First-principles data

r2SCAN predicts that Zr₃Ac₂K₂O₁₀ in I4/mmm has an average atomic basin volume of potassium from Bader analysis of 20.6 Å³, an average atomic basin volume of actinium from Bader analysis of 21.2 Å³, an average atomic basin volume of zirconium from Bader analysis of 10.1 Å³ and an average atomic basin volume of oxygen from Bader analysis of 15.1 Å³. r2SCAN gives Rb₂AsF₆ in Fm-3m an average atomic basin volume of rubidium from Bader analysis of 25.5 Å³, an average atomic basin volume of arsenic from Bader analysis of 7.6 Å³ and an average atomic basin volume of fluorine from Bader analysis of 16.3 Å³. r2SCAN+rVV10 gives C4H13GaN2 in P-1 an average atomic basin volume of nitrogen from Bader analysis of 11.1 Å³, an average atomic basin volume of hydrogen from Bader analysis of 7.1 Å³, an average atomic basin volume of gallium from Bader analysis of 12.1 Å³ and an average atomic basin volume of carbon from Bader analysis of 11.2 Å³. r2SCAN gives Au₂Th₃Si₄ in C2/m an average atomic basin volume of thorium from Bader analysis of 22.9 Å³, an average atomic basin volume of gold from Bader analysis of 25.1 Å³ and an average atomic basin volume of silicon from Bader analysis of 18.9 Å³. r2SCAN predicts that InNi₂Nd₂ in P4/mbm has an average atomic basin volume of neodymium from Bader analysis of 20.4 Å³, an average atomic basin volume of nickel from Bader analysis of 19.5 Å³ and an average atomic basin volume of indium from Bader analysis of 27.7 Å³. r2SCAN+rVV10 predicts that C₁₅H₁₀Br₂N₂O₂ in P-1 has an average atomic basin volume of carbon from Bader analysis of 8.9 Å³, an average atomic basin volume of hydrogen from Bader analysis of 6.8 Å³, an average atomic basin volume of oxygen from Bader analysis of 13.9 Å³, an average atomic basin volume of nitrogen from Bader analysis of 15.6 Å³ and an average atomic basin volume of bromine from Bader analysis of 37.2 Å³. r2SCAN gives RhCaBN in P4/nmm an average atomic basin volume of calcium from Bader analysis of 12.1 Å³, an average atomic basin volume of rhodium from Bader analysis of 16.7 Å³, an average atomic basin volume of boron from Bader analysis of 5.4 Å³ and an average atomic basin volume of nitrogen from Bader analysis of 17.6 Å³. r2SCAN gives GaSc₂YC in P4/mmm an average atomic basin volume of yttrium from Bader analysis of 15.8 Å³, an average atomic basin volume of scandium from Bader analysis of 12.5 Å³, an average atomic basin volume of gallium from Bader analysis of 38.6 Å³ and an average atomic basin volume of carbon from Bader analysis of 18.2 Å³.